Simulation summary

HfFeSn intermetallic (space group F-43m, #216), H interstitial by r²SCAN → Δμ_tot of the cell upon incorporation of a single H atom -0.53 μB, decrease in total magnetic moment on adding one H atom 0.53 μB